1. NASICON-type BaZr4(PO4)6, Cl substitutional on O (Cl_{O}), Wyck. 18f, x/a = 0.07, y/b = 0.22, z/c = 0.7: DFT-HSE06 ε(−/+) − Ev 4.24 eV, Ec − ε(−/+) 2.19 eV
2. tetragonal CaAu8Zn4 in I4/mmm, tetragonal: DFT-r2SCAN B0 113 GPa
3. CsHoZnTe3 in Cmcm: r²SCAN+rVV10 rms atomic displacement of cesium per Cartesian direction at 298 K 0.157 Å, rms atomic displacement of holmium per Cartesian direction at 298 K 0.113 Å, rms atomic displacement of zinc per Cartesian direction at 298 K 0.131 Å, rms atomic displacement of tellurium per Cartesian direction at 298 K 0.114 Å
4. monoclinic TlPdBr3 in C2/c, monoclinic: DFT-HSE06 calculated minimum direct band gap 1.87 eV, calculated Eg^SOC 1.70 eV, calculated lowest direct bandgap including spin-orbit interaction 1.85 eV
5. orthorhombic MoO2 in Pnma, orthorhombic: harmonic phonons in HSE06 (as a correction to r²SCAN's) one-dimensional root-mean-square displacement of oxygen at 298 K (HSE06) 0.063 Å, HSE06 oxygen phonon band center 510 1/cm
6. tetragonal CaHI in P4/nmm, tetragonal, temperature: 600 K: r²SCAN+rVV10 Λ_median of heat-carrying phonons 17 nm, v_median of heat-carrying phonons 2.1 km s⁻¹, τ_median of heat-conducting phonons 7.1 ps
7. RaMnAm2S5 in I4/mcm: DFT-r2SCAN calculated band gap 0.00 eV
8. monoclinic ZnF2·2H2O in C2/m, monoclinic: r²SCAN+rVV10 EFG tensor eigenvalue Vzz for Zn -4.58 ×10²¹ V/m², Zn-site field-gradient asymmetry parameter 0.73, Zn NQCC (absolute value) 13.5 MHz, Zn NQR frequency ν_NQR (highest line) 3.73 MHz, EFG tensor eigenvalue Vzz for O -15.5 ×10²¹ V/m², O-site field-gradient asymmetry parameter 0.53